Simulation summary

Crystal  Space group  Theory  Bandwidth of hyperbolic dispersion [eV]  Average interband ε₂ between 800 and 2500 nm
Ti5Si3  P63/mcm  r2SCAN  0.00  33